Calculated properties

Formula & Symmetry & Method & Result & measured \\
\hline
WAl$_{5}$ & P6$_{3}$22 & DFT (r2SCAN) & theoretical density 5.84 g cm⁻³; formation energy with respect to competing phases -25 meV per atom; cohesive energy per atom 4.50 eV per atom; electronic DOS g(E$_{F}$) 0.15 per eV per atom & WAl5 (P63): density = 5.742 g/cm³ (X-ray) \\
Cr$_{2}$H$_{2}$F$_{3}$ & C2/c & DFT (r2SCAN) & atomic volume 10.2 Å^3/atom & - \\